Computed values

* Co$_{3}$Nb$_{2}$Ru (space group R$\bar{3}$m): PBEsol+DMFT Sommerfeld coefficient 32.124 mJ/(mol K²)
* IrNiRh$_{6}$ (space group P4/mmm): DFT-r2SCAN E_above_hull 19 meV per atom, crystal binding energy relative to isolated atoms 5.55 eV/atom, DOS at E$_{F}$ 1.07 per eV per atom, unrenormalized Sommerfeld coefficient γ$_{0}$ 20.08 mJ/(mol K²), density ρ 13.39 g/cm³, ΔE$_{f}$ with SOC 0.003 eV/atom
* AsLuSbSc (space group R3m): a learned potential, harmonic, at constant volume, without any electrons' part, on a structure that the potential relaxed and DFT didn't harmonic vibrational heat capacity at T = 298 K using a machine-learning force field (MLFF) 95.2 J/(mol K)
* Ba$_{6}$Ge$_{2}$NO (space group P2$_{1}$/c): r2SCAN+rVV10 E_above_hull 25 meV per atom, crystal binding energy relative to isolated atoms 4.02 eV/atom, DOS at E$_{F}$ 0.74 per eV per atom, unrenormalized Sommerfeld coefficient γ$_{0}$ 17.5 mJ/(mol K²), density ρ 5.37 g/cm³
* N$_{4}$PtSr$_{8}$ (space group R$\bar{3}$m): r2SCAN+rVV10, harmonic, at constant volume molar heat capacity at constant volume at 298 K (harmonic, r²SCAN) 299 J/(mol K)
* CoGaMgO$_{4}$ (space group P4$_{1}$22): r2SCAN+U vibrational entropy S$_{vib}$ at T = 50 K 2.1 J/(mol K), vibrational entropy S$_{vib}$ at T = 100 K 14.0 J/(mol K), vibrational entropy S$_{vib}$ at T = 200 K 53.2 J/(mol K), vibrational entropy S$_{vib}$ at T = 298 K 94.5 J/(mol K), vibrational entropy S$_{vib}$ at T = 600 K 193.9 J/(mol K), vibrational entropy S$_{vib}$ at T = 1000 K 277.9 J/(mol K)
* Ag$_{2}$Li$_{5}$Sr$_{3}$ (space group P4/mbm): r2SCAN, harmonic, at constant volume molar heat capacity at constant volume at 298 K (harmonic, r²SCAN) 234 J/(mol K)
* FrMn$_{5}$Se$_{8}$ (space group C2/m): DFT-r2SCAN E_above_hull 22 meV per atom, DOS at E$_{F}$ 0.50 per eV per atom, unrenormalized Sommerfeld coefficient γ$_{0}$ 16.4 mJ/(mol K²), density ρ 5.72 g/cm³, ΔE$_{f}$ with SOC -0.860 eV/atom
* Al$_{3}$NiZr (space group Pnma): DFT-r2SCAN E_above_hull 44 meV per atom, crystal binding energy relative to isolated atoms 4.83 eV/atom, DOS at E$_{F}$ 0.41 per eV per atom, unrenormalized Sommerfeld coefficient γ$_{0}$ 4.85 mJ/(mol K²), density ρ 4.84 g/cm³
* Ca$_{3}$NaO$_{6}$Ru (space group R$\bar{3}$c): DFT-r2SCAN vibrational entropy S$_{vib}$ at T = 50 K 8 J/(mol K), vibrational entropy S$_{vib}$ at T = 100 K 45 J/(mol K), vibrational entropy S$_{vib}$ at T = 200 K 139 J/(mol K), vibrational entropy S$_{vib}$ at T = 298 K 219 J/(mol K), vibrational entropy S$_{vib}$ at T = 600 K 388 J/(mol K), vibrational entropy S$_{vib}$ at T = 1000 K 524 J/(mol K)
* CuMo$_{2}$Rh (space group P4/mmm), at the lattice parameters of Mo$_{2}$RhPt: PBEsol+DMFT Sommerfeld coefficient 13.772 mJ/(mol K²)
* Ba2ZnSi3 (space group Fmmm): DFT-r2SCAN E_above_hull 0.0 meV per atom, crystal binding energy relative to isolated atoms 3.76 eV/atom, DOS at E$_{F}$ 0.49 per eV per atom, unrenormalized Sommerfeld coefficient γ$_{0}$ 6.90 mJ/(mol K²), density ρ 4.55 g/cm³
* Ce$_{3}$NaRb$_{4}$Te$_{8}$ (space group R$\bar{3}$m): r2SCAN+rVV10 E_above_hull 54 meV per atom, crystal binding energy relative to isolated atoms 3.78 eV/atom, DOS at E$_{F}$ 0.70 per eV per atom, unrenormalized Sommerfeld coefficient γ$_{0}$ 26.4 mJ/(mol K²), density ρ 4.86 g/cm³, ΔE$_{f}$ with SOC -1.436 eV/atom
* Ir$_{5}$PdS$_{8}$ (space group F$\bar{4}$3m): DFT-r2SCAN E_above_hull 92 meV per atom, crystal binding energy relative to isolated atoms 4.92 eV/atom, DOS at E$_{F}$ 0.47 per eV per atom, unrenormalized Sommerfeld coefficient γ$_{0}$ 15.4 mJ/(mol K²), density ρ 9.12 g/cm³, ΔE$_{f}$ with SOC -0.396 eV/atom
* Cr$_{2}$MnO$_{6}$Sn (space group R3): r2SCAN+U vibrational entropy S$_{vib}$ at T = 50 K 6 J/(mol K), vibrational entropy S$_{vib}$ at T = 100 K 30 J/(mol K), vibrational entropy S$_{vib}$ at T = 200 K 99 J/(mol K), vibrational entropy S$_{vib}$ at T = 298 K 164 J/(mol K), vibrational entropy S$_{vib}$ at T = 600 K 312 J/(mol K), vibrational entropy S$_{vib}$ at T = 1000 K 434 J/(mol K)
* B20 cobalt monogermanide (CoGe): PBEsol+DMFT Sommerfeld coefficient 1.632 mJ/(mol K²)
* HfNiSi$_{3}$ (space group P2/m): PBEsol+DMFT Sommerfeld coefficient 2.235 mJ/(mol K²)
* molybdenum triselenide (MoSe3) (space group Imma): PBEsol+DMFT Sommerfeld coefficient 9.556 mJ/(mol K²)
* CrMoP$_{4}$ (space group Cm): PBEsol+DMFT Sommerfeld coefficient 4.650 mJ/(mol K²)
* V (space group Fd-3m): DFT-r2SCAN E_above_hull 107 meV per atom, crystal binding energy relative to isolated atoms 4.56 eV/atom, DOS at E$_{F}$ 1.53 per eV per atom, unrenormalized Sommerfeld coefficient γ$_{0}$ 3.62 mJ/(mol K²), density ρ 6.15 g/cm³; vs experiment: V (Im-3m): cohesive energy 5.3 eV per atom (0 K); V (bcc, Im-3m): Sommerfeld coefficient 9.8 mJ/(mol K²); V (phase not stated): density 6.031 g/cm³ (75 K)
* B$_{6}$Nb$_{2}$V$_{3}$ (space group Cmmm): DFT-r2SCAN E_above_hull 67 meV per atom, crystal binding energy relative to isolated atoms 6.63 eV/atom, DOS at E$_{F}$ 0.33 per eV per atom, unrenormalized Sommerfeld coefficient γ$_{0}$ 8.7 mJ/(mol K²), density ρ 6.35 g/cm³
* As$_{6}$O$_{24}$SrTi$_{4}$ (space group R$\bar{3}$): DFT-r2SCAN heat capacity at 50 K and constant volume 105 J/(mol K), heat capacity at 100 K and constant volume 262 J/(mol K), heat capacity at 200 K and constant volume 494 J/(mol K), heat capacity at 298 K and constant volume 626 J/(mol K), heat capacity at 600 K and constant volume 784 J/(mol K), heat capacity at 1000 K and constant volume 836 J/(mol K)
* Ir$_{2}$Sc$_{7}$Se$_{2}$ (space group Imm2): DFT-r2SCAN E_above_hull 0.0 meV per atom, crystal binding energy relative to isolated atoms 5.48 eV/atom, DOS at E$_{F}$ 0.51 per eV per atom, unrenormalized Sommerfeld coefficient γ$_{0}$ 13.3 mJ/(mol K²), density ρ 6.37 g/cm³, ΔE$_{f}$ with SOC -1.161 eV/atom
* Cs$_{5}$Sr (space group Cmmm): DFT-r2SCAN E_above_hull 75 meV per atom, crystal binding energy relative to isolated atoms 0.79 eV/atom, DOS at E$_{F}$ 0.85 per eV per atom, unrenormalized Sommerfeld coefficient γ$_{0}$ 11.94 mJ/(mol K²), density ρ 1.98 g/cm³
* Sc4RuBi (space group C2/c): DFT-r2SCAN E_above_hull 58 meV per atom, crystal binding energy relative to isolated atoms 4.64 eV/atom, DOS at E$_{F}$ 0.75 per eV per atom, unrenormalized Sommerfeld coefficient γ$_{0}$ 10.62 mJ/(mol K²), density ρ 5.73 g/cm³, ΔE$_{f}$ with SOC -0.510 eV/atom
* BaPd (space group P6$_{3}$/mmc): DFT-r2SCAN E_above_hull 0.0 meV per atom, crystal binding energy relative to isolated atoms 3.66 eV/atom, DOS at E$_{F}$ 0.23 per eV per atom, unrenormalized Sommerfeld coefficient γ$_{0}$ 1.10 mJ/(mol K²), density ρ 6.50 g/cm³
* BaSc$_{2}$Sn$_{3}$ (space group C2/m): PET-OMat, harmonic, at constant volume, on a structure that the potential relaxed and DFT didn't harmonic vibrational heat capacity at T = 298 K using a machine-learning force field (MLFF) 144.6 J/(mol K)
* Cu$_{2}$LiS$_{4}$Sb (space group I$\bar{4}$2m): DFT-r2SCAN vibrational entropy S$_{vib}$ at T = 50 K 30.4 J/(mol K), vibrational entropy S$_{vib}$ at T = 100 K 84.0 J/(mol K), vibrational entropy S$_{vib}$ at T = 200 K 177.6 J/(mol K), vibrational entropy S$_{vib}$ at T = 298 K 246.4 J/(mol K), vibrational entropy S$_{vib}$ at T = 600 K 378.4 J/(mol K), vibrational entropy S$_{vib}$ at T = 1000 K 478.4 J/(mol K)
* CuFeZn$_{2}$ (space group P4/mmm): DFT-r2SCAN E_above_hull 38 meV per atom, crystal binding energy relative to isolated atoms 2.92 eV/atom, DOS at E$_{F}$ 0.40 per eV per atom, unrenormalized Sommerfeld coefficient γ$_{0}$ 3.72 mJ/(mol K²), density ρ 8.30 g/cm³
* Se$_{2}$Te$_{4}$V$_{3}$ (space group C2/m): r2SCAN+rVV10 E_above_hull 95 meV per atom, crystal binding energy relative to isolated atoms 3.95 eV/atom, DOS at E$_{F}$ 0.35 per eV per atom, unrenormalized Sommerfeld coefficient γ$_{0}$ 7.38 mJ/(mol K²), density ρ 6.20 g/cm³, ΔE$_{f}$ with SOC -0.588 eV/atom
* Co$_{3}$IrNi (space group Cm): PBEsol+DMFT Sommerfeld coefficient 69.30 mJ/(mol K²)
* CuIn$_{4}$Sr (space group Cmcm): DFT-r2SCAN E_above_hull 7 meV per atom, crystal binding energy relative to isolated atoms 2.89 eV/atom, DOS at E$_{F}$ 0.29 per eV per atom, unrenormalized Sommerfeld coefficient γ$_{0}$ 4.14 mJ/(mol K²), density ρ 6.95 g/cm³